Computed values

At the r²SCAN+rVV10 level, MnRuCl₆ (#146) shows a unit-cell volume (hexagonal axes, Z = 3) of 539.8 Å³.

According to CHGNet 0.3.0+D3(BJ) (machine-learned potential), double perovskite Ba₂LuRuO₆ has a unit-cell volume (Z = 4) of 572.6 Å³ and a volume per atom of 14.32 Å³.

At the PBEsol level, Ca2GeP2 (Cmc21) shows a unit-cell volume of 435.9 Å³ and a number of formula units Z of 4.

According to rev-vdW-DF2, BaIr₂As₂ (#139) has a unit-cell volume of 217.4 Å³ and a number of atoms in the cell of 10.

According to r2SCAN, Fr₅CuO₂Te (#123) has a unit-cell volume (9 atoms) of 362.1 Å³.

At the LDA level, InIrF₆ (#148) shows a unit-cell volume (hexagonal axes, 24 atoms) of 292.1 Å³ and a volume per atom of 12.17 Å³.

According to PET-OMat-S (machine-learned potential), SrCa₆ (#148) has a unit-cell volume (hexagonal axes) of 917.3 Å³, a number of atoms in the cell of 21 and a volume per atom of 43.68 Å³.

At the LDA level, MgZn₃S₂Se₂ (#5) shows a unit-cell volume of 338.0 Å³ and a number of formula units Z of 2.

According to r²SCANh, delafossite CoPdO₂ (#166) has a unit-cell volume (hexagonal axes) of 121.7 Å³, a number of atoms in the cell of 12 and a volume per atom of 10.14 Å³.

At the PBEsol level, HoCuAs2 (P4/nmm) shows a unit-cell volume (Z = 2) of 143.2 Å³.

According to r²SCANh, PdGe₁₅O₃₂ (#5) has a unit-cell volume (Z = 2) of 874.6 Å³.

According to r2SCAN, Er6MgGe2S14 (P3) has a unit-cell volume of 476.6 Å³ and a number of formula units Z of 1.

At the HSE06 level, CaEuFe4Si4 (Cmmm) (remark: doubtful) shows a unit-cell volume (Z = 2) of 342.4 Å³.

According to r2SCAN, WN (#8) has a unit-cell volume (8 atoms) of 87.12 Å³.

At the PET-MAD-S 1.6 (machine-learned potential) level, BeZnS₂ (#156) shows a unit-cell volume (4 atoms) of 68.02 Å³.

At the PBE+D3(BJ) level, Ga₃AlN₂As₂ (#156) shows a unit-cell volume (8 atoms) of 132.7 Å³ and a volume per atom of 16.58 Å³.

According to mBEEF, Mg₄Au₃In (#166) has a unit-cell volume (hexagonal axes) of 434.1 Å³ and a number of formula units Z of 3.

At the r2SCAN level, Ga₁₀Si₂O₁₉ (#6) shows a unit-cell volume (31 atoms) of 382.5 Å³.

According to MACE-MPA-0 (machine-learned potential), V₃Fe₄ (#139) has a unit-cell volume (14 atoms) of 170.8 Å³.

At the HSE06 level, Ba2CuSi2O7 (P-421m) shows a unit-cell volume of 367.1 Å³ and a number of atoms in the cell of 24.

At the r²SCAN+rVV10 level, BaPbCaWO₆ (#82) shows a unit-cell volume (Z = 2) of 285.8 Å³ and a volume per atom of 14.29 Å³.

According to LDA, PbTaNb₂O₆ (#38) has a unit-cell volume of 248.5 Å³ and a number of formula units Z of 2.

At the r2SCAN level, Ca₂In₂O₅ (#139) shows a unit-cell volume (Z = 2) of 271.1 Å³.

According to r2SCAN, Zn₃SSe₂ (#156) has a unit-cell volume (12 atoms) of 260.1 Å³ and a volume per atom of 21.68 Å³.